Computed values

crystal & symmetry & case & method & result \\
\hline
Pt7GeSi6 & P4/mmm & - & PBEsol & formation energy per atom -0.30 eV atom⁻¹ \\
rhombohedral ErOF & - & evaluated at temperature T = 300 K & r²SCAN & a-axis lattice thermal conductivity of a single 100 nm grain 5.2 W/m·K; intragrain lattice thermal conductivity along b for a grain size of 100 nm 5.2 W/m·K; c-axis lattice thermal conductivity of a single 100 nm grain 3.4 W/m·K \\